First-principles data

Crystal	Space group	Theory	Result
Be9CuMn4LuAs10	Cm	r2SCAN meta-GGA	conventional cell volume (50 atoms) 800.5 Å³
KBrCl2	R-3m	PET-MAD-S 1.6 (machine-learned potential)	unit cell volume (hexagonal axes, Z = 3) 347.2 Å³